With r2SCAN meta-GGA, we obtain for Ca5O6Sr in C2/m (at a temperature of 300 K) an upper cut-off frequency enclosing 50% of the integrated spectral thermal conductivity κ(ω) of 79 cm^-1 and an upper cut-off frequency enclosing 90% of the integrated spectral thermal conductivity κ(ω) of 230 cm^-1.

Calculations on CaGeO6W in P-31c (at a temperature of 300 K) with r2SCAN meta-GGA yield an upper cut-off frequency enclosing 50% of the integrated spectral thermal conductivity κ(ω) of 60 cm^-1 and an upper cut-off frequency enclosing 90% of the integrated spectral thermal conductivity κ(ω) of 139 cm^-1.

With r2SCAN meta-GGA, we obtain for inverse Heusler CoFe2Ge (at a temperature of 600 K) an upper cut-off frequency enclosing 50% of the integrated spectral thermal conductivity κ(ω) of 139 cm^-1 and an upper cut-off frequency enclosing 90% of the integrated spectral thermal conductivity κ(ω) of 231 cm^-1.

Calculations on δ-GeS2 in I41/acd (at a temperature of 300 K) with r²SCAN+rVV10 yield an upper cut-off frequency enclosing 50% of the integrated spectral thermal conductivity κ(ω) of 33 cm^-1 and an upper cut-off frequency enclosing 90% of the integrated spectral thermal conductivity κ(ω) of 84 cm^-1.